Within r2SCAN meta-GGA, amorphous Si0.38Sc0.27Ta0.27Al0.08OxNy (N/(N+O) = 0.23) (remark: a learned potential made the glass) is found to have a form. energy of -2.642 eV per atom. Within r2SCAN meta-GGA, the Ti-Ta-Nb compound Ti3Ta2Nb3 (space group Immm, No. 71) is found to have a magnetic moment per atom of 0.0 μB/atom. Rb2PdRh2S4 (space group Fmmm) was studied in r2SCAN shifted to the HSE06 gap, where its calculated E_onset − E_g equals 0.06 eV, its direct absorption edge (α = 10 μm⁻¹) equals 1.36 eV, its absorption coefficient at 589 nm from direct transitions equals 1.6 per μm and its theoretical maximum power conversion efficiency of a 0.5 μm thick solar cell from direct absorption equals 30.4 %. UHfTe4 (space group P2/m) was studied in r2SCAN+rVV10, where its N(E_F) with SOC equals 0.44 per eV per atom. Within r2SCAN meta-GGA, the Gd-Mg-Hg-In compound Gd3Mg3HgIn2 (space group P-62m, No. 189) is found to have a Gd 5d contribution to N(E_F) in states per eV per Gd atom of 0.61, a Gd 4f contribution to N(E_F) in states per eV per Gd atom of 0.037, a Hg 5d contribution to N(E_F) in states per eV per Hg atom of 0.008, an In 5s contribution to N(E_F) in states per eV per In atom of 0.007 and an In 5p contribution to N(E_F) in states per eV per In atom of 0.50. the Pt-Ag-Hg-Cu compound PtAg2Hg2Cu3 (space group Pmmm, No. 47) was studied in DFT (PBEsol), where its V/N equals 15 Å³ per atom. KNaGeO3 (space group Pna21, No. 33) was studied in r2SCAN meta-GGA (remark: signs depend on the cell's orientation), where its r23 (ionic) equals -1.00 pm/V, its r33 (ionic) equals -0.92 pm/V, its r13 (ionic) equals -0.64 pm/V, its r42 (ionic) equals -0.32 pm/V and its r51 (ionic) equals 0.37 pm/V. Within r2SCAN+rVV10, amorphous B0.52H0.2C0.14Si0.14 (mass density 2.063 g cm⁻³) (remark: a learned potential made the glass) is found to have a modulus of elasticity in tension of 159.267 GPa, a mean coordination number of 4.971, an average distance between bonded atoms of 1.824 angstrom, an energy of formation from the elements of 0.190 eV per atom and a scalar pressure of -0.232 GPa.